Simulation summary

yttrium tungsten oxide (Y₂WO₆) [P2/c]
functional: phonons at Γ and the response to a field (r2SCAN)
static dielectric constant εs (AMSET input): 19.9
effective polar phonon frequency in energy units: 69 meV